Computed values

cubic USi₃ (space group Pm3̄m)
functional: DFT (r2SCAN)
mean energy of a set of vacancies: 1.45 eV

rhombohedral U₂ScNi₉ (space group R3m)
functional: DFT (r2SCAN)
mean energy of a set of vacancies: 1.04 eV

cubic VMnCo₂ (space group Fm3̄m)
functional: DFT (r2SCAN)
mean energy of a set of vacancies: 2.28 eV

orthorhombic TiNiSi (space group Pnma)
functional: DFT (r2SCAN)
mean energy of a set of vacancies: 2.48 eV